With r²SCAN, we obtain for W3Fe4Ga (Pmmm, orthorhombic) a density of electronic states g(E) within roughly 0.4 eV on either side of the Fermi level of 0.779 states/eV per atom, a spin polarization near EF of 6.42 %, a shear modulus (VRH average) of 75.56 GPa, a Hill-averaged Young's modulus of 201.4 GPa, a maximum local spin moment of 2.371 μ_B and a Poisson's ratio (Hill) of 0.333. With r²SCAN, we obtain for the half-Heusler MgCuSb (100) surface an electron work function of 4.00 eV. Calculations on HfNH (R-3m, rhombohedral) with r2SCAN+rVV10 yield a formation energy from the elements of -1.30 eV atom⁻¹. With rVV10, we obtain for FePb2C6P6 (P-3, trigonal) a calculated band-gap energy of 0.69 eV.